First-principles data

[DFT (r2SCAN)] ZnBa₂Se₃ (space group Pnma): cell volume V (24 atoms) = 721.9 Å³